| Compound | Space group | Case | Method | Remark | Result |
|---|---|---|---|---|---|
| tetragonal Se1 Si1 Th1 | #139 | - | r2SCAN+SOC | The undoped crystal's own electrons and holes change the coefficient by 10 μV/K or more up to 10²⁰ per cm³ at 300 K, up to 10²¹ at 600 K and up to 10²¹ at 900 K, and the second set's often at heavier doping and lower temperature too. Those values hang on the overlap, and on giving electrons and holes the same relaxation time. r2SCAN can close a real gap. HSE06 gives these bands no gap | undoped conductivity over relaxation time (600 K) 170 ×10¹⁸ per Ω m s; undoped conductivity over relaxation time (900 K) 200 ×10¹⁸ per Ω m s |
| hexagonal Ir3 Mo1 | #194 | - | PET-OMat-S (machine-learned potential) | without LO-TO splitting | highest zone-center phonon 219 cm-1 |
| monoclinic Y2O3 | C2/m | C on O's site, site 2a at 0 0 0 | DD-RSH-CAM | - | transition level above valence band (+4/+3) 3.21 eV; transition level below conduction band (+4/+3) 3.72 eV; transition level above valence band (0/-1) 3.87 eV; transition level below conduction band (0/-1) 3.06 eV; transition level above valence band (-1/-2) 4.52 eV; transition level below conduction band (-1/-2) 2.40 eV |
| orthorhombic Al1 As1 O4 | #65 | T = 300 K | r2SCAN meta-GGA | - | median speed (heat carriers along the worst direction) 3.4 km/s; median lifetime (heat carriers along the worst direction) 12 ps |
| monoclinic Cu1 Sb1 Se3 Sn1 | #11 | - | r2SCAN+rVV10 | - | field gradient Vzz (Sb) -2.38 ×10²¹ V/m²; field gradient's asymmetry (Sb) 0.78; quadrupole coupling size (Sb) 31.2 MHz; highest NQR line (Sb) 8.56 MHz |
| CaPdVO5 | P-1 | - | r2SCAN meta-GGA | - | mean Bader basin volume (Ca) 12.0 Å³; mean Bader basin volume (Pd) 13.4 Å³; mean Bader basin volume (V) 7.5 Å³; mean Bader basin volume (O) 13.8 Å³ |
| rhombohedral Bi1 Te3 Y1 | #160 | - | r2SCAN and r2SCAN+rVV10 | signs depend on the cell's orientation | electrons' part of the Pockels coefficient (r33) 7.90 pm/V; electrons' part of the Pockels coefficient (r22) -3.92 pm/V; electrons' part of the Pockels coefficient (r51) -2.68 pm/V; electrons' part of the Pockels coefficient (r13) -2.00 pm/V |
| tetragonal Ir5 Nb1 W4 | #123 | - | r2SCAN meta-GGA | - | formation energy -0.35 eV/atom |